Computed values

Q: What does r2SCAN meta-GGA give for SrI2-type CaCl₂?
A: The ΔE(VB1–VB2) is 0.00 eV.

Q: What does r2SCAN meta-GGA give for monoclinic K₂Ca₂PoO₆ [C2/m, monoclinic]?
A: The ΔE(VB1–VB2) is 0.21 eV.

Task: estimate the r2SCAN meta-GGA result for orthorhombic SiS₂ [Pna2₁, orthorhombic].
Answer: ΔE(VB1–VB2) 0.00 eV

Task: estimate the r2SCAN meta-GGA result for cotunnite-type CaH₂.
Answer: ΔE(VB1–VB2) 0.06 eV

Q: What does r2SCAN meta-GGA give for Fe2AsP3 [Pm]?
A: The ΔE(VB1–VB2) is 0.14 eV.

Task: estimate the r2SCAN meta-GGA result for monoclinic Dy₃Si₃O₁₀F [P2₁/c, monoclinic].
Answer: ΔE(VB1–VB2) 0.00 eV

Q: What does r2SCAN meta-GGA give for Mg2ZnAsN [P4/mmm]?
A: The ΔE(VB1–VB2) is 0.10 eV.

Task: estimate the r2SCAN meta-GGA result for monoclinic La₃BiO₃ [C2/m, monoclinic].
Answer: ΔE(VB1–VB2) 0.00 eV

Task: estimate the r2SCAN+rVV10 result for triclinic PbCdGe₂Cl₈ [P-1, triclinic].
Answer: ΔE(VB1–VB2) 0.07 eV

Task: estimate the r2SCAN meta-GGA result for Sr3MgNb2O9 [P-3m1].
Answer: ΔE(VB1–VB2) 0.00 eV

Q: What does r2SCAN meta-GGA give for Lu6Ge4O17 [P2/c]?
A: The ΔE(VB1–VB2) is 0.24 eV.

Q: What does r2SCAN meta-GGA give for monoclinic K₃SnF₇ [Cm, monoclinic]?
A: The ΔE(VB1–VB2) is 0.42 eV.